First-principles data

formula & space group & case & functional & remark & result \\
\hline
cubic GaAuZr₆ & Pm3̄, No. 200 & neutral interstitial He atom, 32-atom cell, from the pure elements & HSE06 & doubtful: it includes the strain energy of another functional's geometry & formation energy 2.41 eV \\
tetragonal Ag₂Rb₂CsCl₇ & I4/mmm, No. 139 & - & r2SCAN+rVV10 & - & Rb NQCC (absolute value) 3.74 MHz; highest nuclear quadrupole resonance frequency of rubidium 1.87 MHz \\
monoclinic MnAs₄S₇ & C2/m, No. 12 & - & r2SCAN+rVV10 & - & calculated Eg^dir 0.75 eV \\
tetragonal Pt₂NbMg & P4/mmm, No. 123 & - & RPA@r2SCAN & - & E_form -0.77 eV/atom \\